* tetragonal InCuGeSe4 (I-4, #82), carriers: holes: a calculation of masses (PBEsol's bands fitted to HSE06's, with spin-orbit coupling) assured Nv*K* for holes (HSE06) 1.3, minimum vertical separation between the two highest valence bands near the VBM (HSE06) 0.00 eV